## rhombohedral B<sub>4</sub>PAs<sub>2</sub>Sb (R3m), (11-20) facet, 8.5 Å thin film
r²SCAN+rVV10 results
E<sub>surf</sub>: 1.56 J/m^2

## HfPtNiZn (I-4m2), (100) surface, 5.9 Å film
PBEsol results
work function: 4.25 eV

## NaAgSnCl4 (Imma)
r²SCAN+rVV10 results
electron effective mass: 0.67 m_e

## RbV(HPO$_{3}$)$_{2}$ (Cmc2$_{1}$)
r²SCAN+U results
average on-site plus induced spin moment μ<sub>s</sub> per V: 2 μB

## YSc2Ga6 (P6/mmm)
r²SCAN results
average QTAIM atomic volume of Y: 15.7 Å³
average QTAIM atomic volume of Sc: 12.5 Å³
average QTAIM atomic volume of Ga: 21.0 Å³

## monoclinic NaCu<sub>2</sub>Se<sub>2</sub>O<sub>10</sub>H<sub>2</sub> (C2/m)
HSE06 results
calculated band gap E<sub>g</sub>: 2.15 eV

## rhombohedral ordered In<sub>0.5</sub>Ga<sub>0.5</sub>O (R-3m)
r²SCAN results
Im ε<sub>inter</sub> at ħω = 3 eV: 6.4
Im ε<sub>inter</sub> at ħω = 5 eV: 3.1

## orthorhombic In<sub>2</sub>AgSbTe<sub>2</sub> (Cmc2<sub>1</sub>)
r²SCAN+rVV10 results
cell volume per atom: 34.2 Å³ per atom

## trigonal ZnSr<sub>2</sub>O<sub>3</sub> (P-3m1)
LDA results
remark: doubtful: the cell is unstable against strain in DFT
C<sub>11</sub>: 156.5 GPa
C<sub>12</sub>: 133.9 GPa
C<sub>13</sub>: 84.53 GPa
C<sub>33</sub>: 210.4 GPa
C<sub>44</sub>: 59.95 GPa

## monoclinic RuTh<sub>3</sub>Te<sub>2</sub> (C2/m), (001) facet
r²SCAN results
E<sub>surf</sub>: 0.80 J/m^2

## Zr2Ge (Pnma)
r²SCAN results
magnetic moment: 0.23 μB per atom

## tetragonal Ag<sub>2</sub>CuP (I4/mmm)
r²SCAN+rVV10 results
magnetic moment: 0.00 μB per atom

## rhombohedral PdRh<sub>3</sub>La<sub>6</sub> (R3)
r²SCAN results
modulus of elasticity in shear: 8 GPa
Young modulus: 23 GPa

## rhombohedral PtPd<sub>3</sub>Sc<sub>4</sub> (R-3m)
r²SCAN results
bare intraband plasma frequency ħω_p: 5.80 eV
energy of the lowest-lying plasmon: 10.84 eV
plasmonic quality factor −ε<sub>1</sub>/ε<sub>2</sub> at 633 nm: 0.98
total solar absorptance of an opaque surface: 37 %
daylight transmission at 10 nm thickness: 58 %
energy width ΔE of the hyperbolic window: 0.00 eV

## trigonal Al<sub>6</sub>PAs<sub>4</sub>Sb (P3m1)
r²SCAN results
calculated density: 3.618 g/cm^3
average nearest-neighbor distance: 2.459 Å
lattice parameter a: 4.037 Å
cell parameter along the c axis: 19.98 Å
mean Al-site bond distance (CN = 4): 2.482 Å

## orthorhombic LaAsS<sub>3</sub> (Pna2<sub>1</sub>)
r²SCAN results
highest LO frequency of the IR-active modes: 367 cm-1

## monoclinic LuBS<sub>3</sub> (C2/m)
HSE06 results
calculated band gap E<sub>g</sub>: 2.31 eV

## AlN (0001) contacted by HfH<sub>2</sub>
r²SCAN results
interface energy per unit area: 2.11 J/m^2

## triclinic C<sub>13</sub>H<sub>11</sub>ClF<sub>3</sub>NO<sub>2</sub> (P-1)
r²SCAN+rVV10 results
average QTAIM atomic volume of C: 9.1 Å³
average QTAIM atomic volume of H: 6.1 Å³
average QTAIM atomic volume of O: 16.4 Å³
average QTAIM atomic volume of N: 11.3 Å³
average QTAIM atomic volume of Cl: 27.6 Å³
average QTAIM atomic volume of F: 14.8 Å³

## WO<sub>3</sub> (001)/trigonal La<sub>2</sub>O<sub>3</sub> (01-11) heterointerface
r²SCAN+rVV10 with HSE06 band edges results
barrier height for holes going from the film to the substrate: -1.73 eV
barrier height for electrons going from the substrate to the film: -5.34 eV

## tetragonal ordered Cd<sub>0.2</sub>Mg<sub>0.8</sub>S<sub>0.8</sub>Se<sub>0.2</sub> (I-4m2)
PBEsol results
min. optical phonon freq. at Γ (imag. as negative): 50.36 cm-1
average ε<sub>∞</sub>: 4.624
direction-averaged n(0): 2.150
birefringence Δn (n<sub>e</sub> − n<sub>o</sub>): -0.011

## wurtz-stannite GaCd<sub>2</sub>AgS<sub>4</sub>
r²SCAN results
maximum phonon frequency: 368 cm-1
maximum longitudinal phonon frequency at the Gamma point: 368 cm-1
⟨ω<sub>ph</sub>⟩: 183 cm-1
Debye characteristic temperature from the first moment of the phonon spectrum: 351 K
largest frequency gap in the phonon band structure: 54 cm-1
zero-point vibrational energy (ZPVE): 34.1 meV per atom

## Ta2Cr2C3 (R-3m), (10-14) surface
r²SCAN results
E<sub>surf</sub>: 2.15 J/m^2

## Ta4NiAl (P4/mcc), (221) surface, no spin
r²SCAN results
work function: 4.24 eV